First-principles data

V2MnS6 (#12) by rVV10+SOC (remark: doubtful) -> total magnetic moment per formula unit 0.86 μB
GdCu2InCr8S16 (R3m) by r2SCAN -> total magnetic moment per formula unit 0.00 μB
MnNbTa (#74) by r2SCAN+rVV10 (remark: another spin order may be lower) -> total magnetic moment per formula unit 1.38 μB
AuS2Br (#12) by r2SCAN+rVV10 -> total magnetic moment per formula unit 0.00 μB
CuNi2Co (#65) by PBEsol (remark: another spin order may be lower) -> total magnetic moment per formula unit 2.89 μB
IrBaRbH6 (#216) by r2SCAN -> total magnetic moment per formula unit 0.00 μB
Cs2Se2 (#71) by PBEsol -> total magnetic moment per formula unit 0.00 μB
Al3Co (#194) by r2SCAN -> total magnetic moment per formula unit 0.00 μB
NaSiB3O7 (#4) by r2SCAN+rVV10 -> total magnetic moment per formula unit 0.00 μB
SnFe3 (#194) by mBEEF -> total magnetic moment per formula unit 7.45 μB
MnSc2S3 (#71) by PBEsol (remark: not the ground state) -> total magnetic moment per formula unit 4.16 μB
TiTmGe (#129) by r2SCAN (remark: 4f moments left out) -> total magnetic moment per formula unit 0.5 μB
TaHfH4 (#141) by r2SCAN -> total magnetic moment per formula unit 0.00 μB
Al8Cu4Ag3CsTe16 (#82) by r2SCAN -> total magnetic moment per formula unit 0.00 μB
InZr3 (#63) by r2SCAN -> total magnetic moment per formula unit 0.00 μB
NiPbAsO4 (#2) by r2SCAN -> total magnetic moment per formula unit 0.00 μB